SrZnCdF6 in P312, +1% biaxial strain in the (0001) plane
functional: mBEEF
calculated smallest direct gap: 5.127 eV

Sn2SiSe6 in R-3, No. 148
functional: rVV10
calculated smallest direct gap: 0.456 eV

ordered In0.5Ga0.5S in Cm, No. 8, two-dimensional structure, 2 layers thick
functional: HSE06+D3
calculated smallest direct gap: 3.095 eV

Zn2Ga2O5 in R3m, No. 160, biaxially strained by +1.5% in the (10-10) plane
functional: DD-r2SCANH+SOC
calculated smallest direct gap: 3.861 eV

C40 CrSi2 in P6222
functional: WC
calculated smallest direct gap: 0.536 eV
experimental value: smallest direct gap = 0.67 eV (optical absorption)

Cu2CaSiTe4 in I-42m
functional: HSE06 hybrid DFT
calculated smallest direct gap: 2.206 eV

GeC (germanium carbide) in P3m1, No. 156, in the SiC lattice
functional: HSE06 hybrid DFT
calculated smallest direct gap: 4.586 eV